formula  symmetry  system  theory  remark  result
4H-SiC  P63mc  C on Si's site next to interstitial O  r2SCAN  C_Si–O_i(+1) can rearrange into a lower defect; C_Si–O_i can rearrange into a lower defect  pairing energy ((C<sub>Si</sub>-O<sub>i</sub>)<sup>+</sup> from C<sub>Si</sub><sup>0</sup> + O<sub>i</sub><sup>+</sup>, positive if bound) 1.66 eV
ZB indium phosphide  -  H<sub>i</sub>–C<sub>P</sub> pair  r2SCAN  -  pairing energy ((C<sub>P</sub>-H<sub>i</sub>)<sup>0</sup> from C<sub>P</sub><sup>-</sup> + H<sub>i</sub><sup>+</sup>, positive if bound) 1.31 eV
zinc-blende SiGe  F-43m  C on Si's site next to Sb on Si's site, an ordered alloy  r2SCAN  C_Si–Sb_Si(+1) can rearrange into a lower defect; C_Si(0) can rearrange into a lower defect  pairing energy ((C<sub>Si</sub>-Sb<sub>Si</sub>)<sup>+</sup> from C<sub>Si</sub><sup>0</sup> + Sb<sub>Si</sub><sup>+</sup>, positive if bound) 0.09 eV
α-gallium nitride  -  Sn<sub>Ga</sub>–Be<sub>Ga</sub> pair  r2SCAN  -  pairing energy ((Be<sub>Ga</sub>-Sn<sub>Ga</sub>)<sup>0</sup> from Be<sub>Ga</sub><sup>-</sup> + Sn<sub>Ga</sub><sup>+</sup>, positive if bound) 0.55 eV
monoclinic ZrO2  P21/c  C on O's site next to interstitial F  r2SCAN  C_O–F_i(+4) can rearrange into a lower defect; C_O–F_i can rearrange into a lower defect; F_i can rearrange into a lower defect  pairing energy ((C<sub>O</sub>-F<sub>i</sub>)<sup>4+</sup> from C<sub>O</sub><sup>5+</sup> + F<sub>i</sub><sup>-</sup>, positive if bound) 2.52 eV
2H-molybdenum disulfide  P6<sub>3</sub>/mmc  H<sub>i</sub>–W<sub>Mo</sub> pair  HSE06  -  pairing energy ((W<sub>Mo</sub>-H<sub>i</sub>)<sup>+</sup> from W<sub>Mo</sub><sup>0</sup> + H<sub>i</sub><sup>+</sup>, positive if bound) -0.05 eV; pairing energy ((W<sub>Mo</sub>-H<sub>i</sub>)<sup>0</sup> from W<sub>Mo</sub><sup>0</sup> + H<sub>i</sub><sup>0</sup>, positive if bound) -0.03 eV; pairing energy ((W<sub>Mo</sub>-H<sub>i</sub>)<sup>-</sup> from W<sub>Mo</sub><sup>0</sup> + H<sub>i</sub><sup>-</sup>, positive if bound) -0.04 eV
α-Al2O3  R-3c  Mg on Al's site next to a vacancy of Al  HSE06  Mg_Al–v_Al(0) can rearrange into a lower defect; Mg_Al–v_Al can rearrange into a lower defect; the host may rearrange around v_Al(+1); v_Al can rearrange into a lower defect  pairing energy ((Mg<sub>Al</sub>-V<sub>Al</sub>)<sup>0</sup> from Mg<sub>Al</sub><sup>-</sup> + V<sub>Al</sub><sup>+</sup>, positive if bound) 0.65 eV
monoclinic hafnium oxide  -  Y<sub>Hf</sub>–Mg<sub>Hf</sub> pair  r2SCAN  -  pairing energy ((Mg<sub>Hf</sub>-Y<sub>Hf</sub>)<sup>-</sup> from Mg<sub>Hf</sub><sup>0</sup> + Y<sub>Hf</sub><sup>-</sup>, positive if bound) 0.25 eV; pairing energy ((Mg<sub>Hf</sub>-Y<sub>Hf</sub>)<sup>3-</sup> from Mg<sub>Hf</sub><sup>2-</sup> + Y<sub>Hf</sub><sup>-</sup>, positive if bound) -0.30 eV
wurtzite aluminum nitride  P6<sub>3</sub>mc  Zr<sub>Al</sub>–C<sub>N</sub> pair  HSE06  -  pairing energy ((C<sub>N</sub>-Zr<sub>Al</sub>)<sup>3+</sup> from C<sub>N</sub><sup>+</sup> + Zr<sub>Al</sub><sup>+</sup> + h⁺, positive if bound) -0.23 eV; pairing energy ((C<sub>N</sub>-Zr<sub>Al</sub>)<sup>+</sup> from C<sub>N</sub><sup>0</sup> + Zr<sub>Al</sub><sup>+</sup>, positive if bound) 0.41 eV; pairing energy ((C<sub>N</sub>-Zr<sub>Al</sub>)<sup>0</sup> from C<sub>N</sub><sup>-</sup> + Zr<sub>Al</sub><sup>+</sup>, positive if bound) 0.96 eV; pairing energy ((C<sub>N</sub>-Zr<sub>Al</sub>)<sup>-</sup> from C<sub>N</sub><sup>-</sup> + Zr<sub>Al</sub><sup>0</sup>, positive if bound) 0.05 eV
beta-gallium oxide  C2/m  Ge<sub>Ga</sub>–F<sub>O</sub> pair  PBE0  -  pairing energy ((F<sub>O</sub>-Ge<sub>Ga</sub>)<sup>2+</sup> from F<sub>O</sub><sup>+</sup> + Ge<sub>Ga</sub><sup>+</sup>, positive if bound) -0.86 eV
InGaZnO<sub>4</sub> (IGZO)  P2/m  V<sub>Ga</sub>–Sn<sub>In</sub> pair, ordered alloy structure  HSE06  the host may rearrange around v_Ga(0); v_Ga can rearrange into a lower defect  pairing energy (Fermi level in the middle of the gap, positive if bound) 0.58 eV; pairing energy (neutral defects, positive if bound) 1.44 eV
bixbyite indium oxide  Ia-3  C<sub>O</sub>–C<sub>O</sub> pair  HSE06  a level of C_O–C_O may be missing  pairing energy (Fermi level at the conduction band minimum, positive if bound) 5.18 eV; pairing energy (neutral defects, positive if bound) 5.18 eV
HfZrO<sub>4</sub> (HZO)  Pc  Y<sub>Hf</sub>–Sr<sub>Hf</sub> pair, ordered alloy structure  HSE06  the host may rearrange around Sr_Hf–Y_Hf(+2); the host may rearrange around Sr_Hf(+2); the host may rearrange around Y_Hf(+1)  pairing energy (Fermi level at the host's own trapped hole's level, positive if bound) 0.11 eV
CuAu-I ordered As<sub>2</sub>GaIn  P-4m2  Zn<sub>Ga</sub>–Sn<sub>In</sub> pair, ordered alloy structure  HSE06  -  pairing energy (Fermi level at the valence band maximum, positive if bound) 0.28 eV; pairing energy (Fermi level in the middle of the gap, positive if bound) 0.28 eV; pairing energy (Fermi level at the conduction band minimum, positive if bound) 0.28 eV; pairing energy (neutral defects, positive if bound) 0.90 eV
rutile tin dioxide  -  N<sub>O</sub>–Al<sub>Sn</sub> pair  r2SCAN  Al_Sn–N_O(+3) has rearranged away from the named sites; N_O(+4) may not be converged; the host may rearrange around N_O(+4)  pairing energy ((Al<sub>Sn</sub>-N<sub>O</sub>)<sup>3+</sup> from Al<sub>Sn</sub><sup>-</sup> + N<sub>O</sub><sup>4+</sup>, positive if bound) 3.89 eV
sinoite (disilicon dinitride oxide)  -  P<sub>Si</sub>–C<sub>N</sub> pair  PBE0  -  pairing energy ((C<sub>N</sub>-P<sub>Si</sub>)<sup>+</sup> from C<sub>N</sub><sup>0</sup> + P<sub>Si</sub><sup>+</sup>, positive if bound) 0.45 eV; pairing energy ((C<sub>N</sub>-P<sub>Si</sub>)<sup>0</sup> from C<sub>N</sub><sup>-</sup> + P<sub>Si</sub><sup>+</sup>, positive if bound) 1.72 eV; pairing energy ((C<sub>N</sub>-P<sub>Si</sub>)<sup>2-</sup> from C<sub>N</sub><sup>-</sup> + P<sub>Si</sub><sup>-</sup>, positive if bound) -0.26 eV